Computed values

We ran r2SCAN+U+rVV10 and HSE06 on F12NiRh2 (space group P-1) and found that its highest polar longitudinal frequency is 726 cm-1.